Calculated properties

* Pd15P2 (space group #148): PBEsol+DMFT at 600 K with a fixed double counting magnetic-ion contribution to the states at the poorer edge of the DMFT gap (0 if there is no gap or a wide band sets it) 0.00 %
* glassy Se-As-Ge (27 at.% As and 18 at.% Ge, balance Se): r2SCAN+rVV10 (remark: a learned potential made the glass) gravimetric density 4.320 g/cm3, Young's modulus E 16.378 GPa, mean coordination number ⟨r⟩ 2.630, mean nearest-neighbour bond distance 2.415 Å, formation energy per atom (E_form) -0.107 eV atom⁻¹